PBE run on Mn2Fe2PtNi5 (P4mm, no. 99) (remark: another spin order may be lower) finished: magnetic moment = 15.93 μB per formula unit
PBEsol run on La6NbO12 (R-3, no. 148) finished: magnetic moment = 1.00 μB per formula unit